tetragonal InAcLi2S4 (space group I-42m)
functional: DFT (r2SCAN)
magnitude of the S quadrupole coupling constant: 12.6 MHz
maximum sulfur nuclear quadrupole resonance (NQR) frequency: 6.49 MHz

tetragonal IrCaGe (space group P4/nmm)
functional: DFT (r2SCAN)
magnitude of the Ge quadrupole coupling constant: 10.6 MHz
maximum germanium nuclear quadrupole resonance (NQR) frequency: 1.77 MHz

orthorhombic VKO3 (space group Pbcm)
functional: DFT (r2SCAN)
magnitude of the V quadrupole coupling constant: 5.24 MHz
maximum vanadium nuclear quadrupole resonance (NQR) frequency: 1.02 MHz

monoclinic Ni2Co3Ta2 (space group C2/m)
functional: DFT (r2SCAN)
magnitude of the Ni quadrupole coupling constant: 9.44 MHz
maximum nickel nuclear quadrupole resonance (NQR) frequency: 4.77 MHz

monoclinic HfCuKTeSe2 (space group P21/m)
functional: r²SCAN+rVV10
magnitude of the Cu quadrupole coupling constant: 9.49 MHz
maximum copper nuclear quadrupole resonance (NQR) frequency: 4.74 MHz
electric field gradient V_zz at Hf: -8.10 ×10²¹ V/m²
hafnium electric field gradient (EFG) asymmetry parameter: 0.64
magnitude of the Hf quadrupole coupling constant: 660 MHz
maximum hafnium nuclear quadrupole resonance (NQR) frequency: 135 MHz

monoclinic Ni8B2As (space group C2/m)
functional: DFT (r2SCAN)
magnitude of the As quadrupole coupling constant: 55.8 MHz
maximum arsenic nuclear quadrupole resonance (NQR) frequency: 28.6 MHz

orthorhombic Nb2Ta2TiB6 (space group Cmmm)
functional: DFT (r2SCAN)
magnitude of the Ta quadrupole coupling constant: 442 MHz
maximum tantalum nuclear quadrupole resonance (NQR) frequency: 86.8 MHz
electric field gradient V_zz at Nb: -2.51 ×10²¹ V/m²
niobium electric field gradient (EFG) asymmetry parameter: 0.96
magnitude of the Nb quadrupole coupling constant: 19.4 MHz
maximum niobium nuclear quadrupole resonance (NQR) frequency: 2.98 MHz

Cs2Mn(CO3)2 (space group R-3m)
functional: r²SCAN+U
magnitude of the O quadrupole coupling constant: 8.34 MHz
maximum oxygen nuclear quadrupole resonance (NQR) frequency: 2.23 MHz